DFT results

With DFT-HSE06, we obtain for cubic Ca3Ga3Sn2O12 (#230) a theoretical gap of one spin of 4.97 eV.
With r²SCAN+U, we obtain for Sr2PdPuO6 (R-3) a volume of 13.9 Å³ per atom.
With DFT-r2SCAN, we obtain for tetragonal LaAg2Si2 (#139) an interband ε2 (3 eV) of 15 and an interband ε2 (5 eV) of 8.4.
Calculations on trigonal RuIrPd (#156) with DFT-r2SCAN yield a plasma frequency of 6.36 eV, a rms Fermi velocity of 4.51 ×10⁵ m/s, a resistivity times mean free path of 6.18 ×10⁻¹⁶ Ω m², a lowest plasma frequency of 4.28 eV, a highest plasma frequency of 7.17 eV and a resistivity times mean free path along best axis of 4.94 ×10⁻¹⁶ Ω m².
Calculations on Sr6Pt(CN2)2N3 (P21212) with DFT-r2SCAN yield a magnetic moment of 0.00 μB per atom.
Calculations on monoclinic KBPO4F (#9) (at 600 K) with DFT-r2SCAN yield a median speed (heat carriers along the best direction) of 2.3 km/s and a median lifetime (heat carriers along the best direction) of 0.56 ps.
Calculations on Fe replacing Mn (Fe_{Mn}) in cubic FrMnF3 (#221) (1 in 6) with DFT-r2SCAN yield a net spin moment of the cell of 1 μB and a largest spin moment on one atom of 4.455 μB.
Calculations on Cu2InGaSe4 (I-4) (-1% uniaxial strain along [110]) with DFT-PBEsol (remark: without LO-TO splitting) yield a highest zone-center phonon of 233 cm⁻¹.
Calculations on monoclinic La4Rh2Ag5 (#10) with DFT-r2SCAN yield a formation energy of -0.43 eV per atom.
With DFT-r2SCAN, we obtain for tetragonal Ba5Cu2Ga (#140) a nearest neighbours (Cu–Cu) of 2.41 Å, a nearest neighbours (Ba–Cu) of 3.44 Å and a nearest neighbours (Ba–Ga) of 3.62 Å.
With r²SCAN+U+rVV10, we obtain for FrVCl3 (P63/mmc) a field gradient Vzz (Fr) of 7.47 ×10²¹ V/m², a field gradient's asymmetry (Fr) of 0.00, a field gradient Vzz (V) of -0.29 ×10²¹ V/m², a field gradient's asymmetry (V) of 0.00, a quadrupole coupling size (V) of 0.363 MHz and a highest NQR line (V) of 0.078 MHz.
With DFT-r2SCAN, we obtain for chalcopyrite CdSiAs2 (remark: signs depend on the cell's orientation) a piezoelectric strain coefficient (d14) of 2.9 pC/N and a piezoelectric strain coefficient (d36) of -2.5 pC/N.
Calculations on cubic ScRh6Ir (#225) with DFT-r2SCAN yield a states at the Fermi level of 0.78 per eV per atom.
Calculations on tetragonal Cu2BeSnTe4 (#82) with r²SCAN+SOC (remark: The undoped crystal's own electrons and holes change the coefficient by 10 μV/K or more up to 10¹⁸ per cm³ at 300 K, up to 10¹⁹ at 600 K and up to 10²⁰ at 900 K, and the second set's often at heavier doping and lower temperature too. Those values, of which some even have their sign reversed, hang on the gap, and on giving electrons and holes the same relaxation time. r2SCAN usually makes a gap too narrow. HSE06 gives these bands a gap of 0.57 eV) yield a undoped Seebeck coefficient (300 K) of -83 μV/K, a undoped Seebeck coefficient (600 K) of -53 μV/K and a undoped Seebeck coefficient (900 K) of -28 μV/K.
Calculations on monoclinic K5BaNbP4 (#9) with r²SCAN+rVV10 yield a theoretical least direct gap of 1.45 eV.
Calculations on orthorhombic FeNiAu (#44) with DFT-r2SCAN yield a plasma frequency of 6.26 eV, a rms Fermi velocity of 6.13 ×10⁵ m/s, a resistivity times mean free path of 10.5 ×10⁻¹⁶ Ω m², a lowest plasma frequency of 6.06 eV, a highest plasma frequency of 6.46 eV and a resistivity times mean free path along best axis of 10.2 ×10⁻¹⁶ Ω m².